{"formula": "tetragonal Ga₃Co₄Ta", "sg": "I4/mmm", "xc": "PBEsol+DMFT", "electronic heat capacity coefficient γ [mJ/(mol K²)]": 48.184}